With PET-OMat-S (machine-learned potential), we obtain for orthorhombic PtNiSi₂ (Pmn2₁) a unit cell volume of 110.6 Å³ and a number of atoms in the cell of 8.
With MACE-MPA-0 (machine-learned potential), we obtain for WZ indium(III) arsenide a unit cell volume (Z = 2) of 118.9 Å³.
Calculations on Ag10NiPdSn4 (Fmm2) with GGA-PBEsol yield a unit cell volume (64 atoms) of 1114 Å³.
With r²SCAN, we obtain for MnFe6Ga6 (Immm) a unit cell volume of 356.5 Å³ and a number of formula units Z of 2.
Calculations on rhombohedral Li₂MgZnN₂ (R3m) with r2SCAN+D4 yield a unit cell volume (hexagonal axes) of 175.9 Å³ and a number of formula units Z of 3.
With LDA, we obtain for cubic bismuth monoiodide (BiI) (Pm-3m) a unit cell volume (Z = 1) of 60.85 Å³.
Calculations on monoclinic MgSn₂CdO₄ (Pm) with GGA-PBE yield a unit cell volume (8 atoms) of 144.5 Å³ and a volume per atom of 18.06 Å³.
With r²SCAN, we obtain for cubic ScRe₃Fe₈Be₄ (Pm-3m) a unit cell volume of 191.7 Å³ and a number of formula units Z of 1.
Calculations on tetragonal NaSr₂NSe (P4/mmm) with vdW-DF3-opt1 yield a unit cell volume of 117.1 Å³ and a number of formula units Z of 1.
With GGA-PBE, we obtain for trigonal SnSi₃Ge₄ (P3m1) a unit cell volume of 382.0 Å³ and a number of formula units Z of 2.
With GGA-PBEsol, we obtain for rhombohedral Ga₂AlN₃ (R3) a unit cell volume (hexagonal axes) of 398.3 Å³, a number of atoms in the cell of 36 and a volume per atom of 11.06 Å³.
Calculations on TaZn (Pmna) with r²SCAN yield a unit cell volume of 622.4 Å³, a number of formula units Z of 20 and a volume per atom of 15.56 Å³.
With r2SCAN+rVV10, we obtain for eta-TiNi₃ (P6₃/mmc) a unit cell volume (Z = 4) of 180.5 Å³.
With r2SCAN+rVV10, we obtain for rhombohedral PtPdCoNi₃ (R3m) a unit cell volume (hexagonal axes) of 217.5 Å³ and a number of formula units Z of 3.
Calculations on orthorhombic SrMn₂O₄ (Pbcm) with r2SCAN+U yield a unit cell volume of 334.6 Å³ and a number of atoms in the cell of 28.
Calculations on diindium pentatelluride(II) with r2SCAN+rVV10 yield a unit cell volume of 2945 Å³ and a number of formula units Z of 12.
With GGA-PBE, we obtain for trigonal cesium antimony iodide (Cs₃Sb₂I₉) (P-3m1) a unit cell volume (Z = 1) of 694.3 Å³.
With r²SCAN, we obtain for rhombohedral Cd₄MgSTe₄ (R3m) a unit cell volume (hexagonal axes) of 985.8 Å³ and a number of formula units Z of 3.
With LDA, we obtain for zircon-type lutetium orthovanadate (I4₁/amd) a unit cell volume of 292.5 Å³ and a number of formula units Z of 4.
With PET-OMAD-S (machine-learned potential), we obtain for monoclinic MgZnSSe (Cc) a unit cell volume of 359.3 Å³, a number of formula units Z of 4 and a volume per atom of 22.46 Å³.
With r²SCAN, we obtain for tetragonal Hg₂SCl₂ (I-42d) a unit cell volume (Z = 4) of 488.4 Å³ and a volume per atom of 24.42 Å³.
With PET-MAD-S 1.6 (machine-learned potential), we obtain for rhombohedral Si₅C₄Ge (R3m) a unit cell volume (hexagonal axes) of 379.3 Å³ and a number of formula units Z of 3.
With r2SCAN+rVV10, we obtain for orthorhombic MgZnO₂ (Pnma) a unit cell volume of 152.0 Å³ and a number of formula units Z of 4.
With Stillinger-Weber (force field), we obtain for HgZn2SeTe2 (Imm2) a unit cell volume of 337.7 Å³ and a number of formula units Z of 2.
With r²SCAN, we obtain for hexagonal Sc₄N₃Br (P6₃/mmc) a unit cell volume (16 atoms) of 217.6 Å³.
With rVV10, we obtain for Sb4Se4BrCl3 (Cm) a unit cell volume of 701.0 Å³ and a number of formula units Z of 2.
Calculations on AuGaTe2 (P3m1) with MACE-MPA-0 (machine-learned potential) yield a unit cell volume of 128.1 Å³, a number of atoms in the cell of 4 and a volume per atom of 32.03 Å³.
Calculations on Cu3Au-type ZrIr₃ with PET-OMAD-S (machine-learned potential) yield a unit cell volume (Z = 1) of 60.78 Å³ and a volume per atom of 15.20 Å³.
With r2SCAN+rVV10, we obtain for orthorhombic NiAuO₂(NO₃) (Cmme) a unit cell volume (32 atoms) of 396.2 Å³.
Calculations on trigonal FeCo₂ (P-3m1) with EAM (force field) yield a unit cell volume (6 atoms) of 67.65 Å³ and a volume per atom of 11.27 Å³.
With r2SCAN+rVV10, we obtain for monoclinic Li₂In₂Te₃Se (C2) a unit cell volume of 493.4 Å³, a number of atoms in the cell of 16 and a volume per atom of 30.84 Å³.
Calculations on rhombohedral Co₅In₂Ni (R3m) with GGA-PBEsol yield a unit cell volume (hexagonal axes) of 314.3 Å³ and a number of formula units Z of 3.